First-principles data

ZrTa$_2$N in P4/nmm by r2SCAN → magnetic moment 0.00 μB/formula unit
Bi$_2$CrFeO$_6$ in R3 by PBE+U → total spin moment 0.00 μB/formula unit
YU$_2$N$_2$S$_3$ in I4/mmm by r2SCAN → total magnetic moment 2.90 μB/formula unit
Zr6Ni2N in C2/m by r2SCAN → net magnetic moment 0.00 μB/formula unit